Task: estimate the HISS result for RbKNaP [P63mc].
Answer: unit cell volume (8 atoms) 257.0 Å³ and volume per atom 32.13 Å³

Task: estimate the DFT-LDA result for In3Mg [Pm-3m].
Answer: unit cell volume (4 atoms) 91.20 Å³

Task: estimate the PET-MAD-S 1.6 (machine-learned potential) result for InZnHf4C2 [P-6m2].
Answer: unit cell volume (8 atoms) 133.9 Å³

Q: What does SevenNet-l3i5 (machine-learned potential) give for TaLiO2 [R3m]?
A: The unit cell volume (hexagonal axes) is 121.5 Å³ and the number of atoms in the cell is 12.

Q: What does PET-OMAD-S (machine-learned potential) give for Al4PAs2Sb [Pm]?
A: The unit cell volume (8 atoms) is 188.9 Å³.

Q: What does r2SCAN meta-GGA give for Al2Cu4MnMg [I41/amd]?
A: The unit cell volume is 427.5 Å³ and the number of formula units Z is 4.

Task: estimate the DFT-LDA result for PtNi3Si8 [Pm-3m].
Answer: unit cell volume (12 atoms) 162.1 Å³

Q: What does AM05 give for ZnK2Se2 [Ibam]?
A: The unit cell volume is 591.7 Å³ and the number of atoms in the cell is 20.

Task: estimate the OFR2 result for AlNi2W [P63/mmc].
Answer: unit cell volume (8 atoms) 101.6 Å³

Task: estimate the r2SCAN meta-GGA result for cesium hexafluorophosphate (CsPF6) [R-3].
Answer: unit cell volume (hexagonal axes) 386.2 Å³ and number of formula units Z 3

Q: What does r2SCAN meta-GGA give for Zr6N5 [R-3m]?
A: The unit cell volume (hexagonal axes, Z = 3) is 435.9 Å³.

Q: What does SOGGA give for Zn2VN3 [Cmc21]?
A: The unit cell volume (24 atoms) is 270.9 Å³.

Q: What does r2SCAN-L give for Al3Ga2PdZn3 [P-62m]?
A: The unit cell volume is 143.5 Å³ and the number of atoms in the cell is 9.

Q: What does MACE-MPA-0 (machine-learned potential) give for Pt5Cr [P4/mmm]?
A: The unit cell volume (6 atoms) is 90.81 Å³.

Q: What does r2SCAN+U give for Cr4Rb3O12 [R3]?
A: The unit cell volume (hexagonal axes, Z = 3) is 947.9 Å³.

Task: estimate the r2SCAN+rVV10 result for Ba6SbPo2I3 [C2/m].
Answer: unit cell volume (Z = 2) 1054 Å³

Q: What does r2SCAN meta-GGA give for ZnPb2F6 [I4/mmm]?
A: The unit cell volume (Z = 2) is 247.3 Å³.

Q: What does SevenNet-0+D3(BJ) (machine-learned potential) give for MgSrPO4F [C2/c]?
A: The unit cell volume is 394.3 Å³ and the number of atoms in the cell is 32.

Task: estimate the r2SCAN+rVV10 result for Pd2Rh3 [R-3m].
Answer: unit cell volume (hexagonal axes, 15 atoms) 210.3 Å³ and volume per atom 14.02 Å³

Task: estimate the PET-OMATPES (a learned potential that was trained on r2SCAN), at its own relaxed structure and not DFT's result for millerite (nickel(II) sulfide).
Answer: unit cell volume (hexagonal axes, 18 atoms) 245.3 Å³

Q: What does N12 give for TaCuO3 [R-3c]?
A: The unit cell volume (hexagonal axes, Z = 6) is 324.7 Å³.

Q: What does r2SCAN+rVV10 give for potassium magnesium phosphate (KMgPO4) [Pna21]?
A: The unit cell volume (28 atoms) is 394.5 Å³.

Q: What does PET-MAD-S 1.6+D3(BJ) (machine-learned potential) give for W2CdMgO8 [P2]?
A: The unit cell volume is 139.3 Å³ and the number of atoms in the cell is 12.

Task: estimate the r2SCAN meta-GGA result for InBiS2 [R-3m].
Answer: unit cell volume (hexagonal axes) 315.0 Å³ and number of formula units Z 3

Q: What does r2SCAN+rVV10 give for MgCd4Se4Te [Imm2]?
A: The unit cell volume (20 atoms) is 583.8 Å³.

Q: What does r2SCAN meta-GGA give for HfIn2O5 [Pnma]?
A: The unit cell volume is 409.6 Å³ and the number of formula units Z is 4.

Task: estimate the HSE06 hybrid DFT result for InCuSTe [Cc].
Answer: unit cell volume (Z = 4) 411.0 Å³

Task: estimate the DFT-LDA result for Al2Te5 [I4/m].
Answer: unit cell volume 414.1 Å³ and number of formula units Z 2

Q: What does r2SCAN meta-GGA give for LiIr3 [P63/mmc]?
A: The unit cell volume (8 atoms) is 107.8 Å³.

Task: estimate the r2SCAN meta-GGA result for Pt2PdAs2 [R-3m].
Answer: unit cell volume (hexagonal axes) 261.4 Å³ and number of atoms in the cell 15

Task: estimate the LAK result for MgCaRb2As2 [P-4m2].
Answer: unit cell volume (6 atoms) 192.2 Å³ and volume per atom 32.03 Å³

Task: estimate the DFT (PBE) result for Li4AgNa3S4 [P-43m].
Answer: unit cell volume 232.9 Å³ and number of formula units Z 1